Crystal	Symmetry	Method	Width of the spectral range with hyperbolic behavior [eV]	C*$_{ab}$	L* value	Color coordinate a*	Color coordinate b*	Minimum plasma frequency over polarization directions [eV]
ZrCu$_4$In	F-43m	r²SCAN+rVV10	0.00	10	86.6	-1	10	3.82
Ta$_3$SiN$_4$	Pm-3m	DFT-r2SCAN	0.00	6	87	1	6	8.97